Calculated properties

- Fe8Ni2InGa3 [Pm]: PET-OMat-S (machine-learned potential) cell volume V 176.0 Å³, number of formula units Z 1
- GeSb2S2Te2 [R3m]: LDA unit cell volume (hexagonal axes) 524.6 Å³, number of atoms in the cell 21